First-principles data

## Na2S2O7 [C2]
r2SCAN results
total magnetic moment: 0.00 μB/formula unit

## triclinic GeMoSe5 [P1]
r2SCAN+rVV10 results
magnetic moment: 0.00 μB per formula unit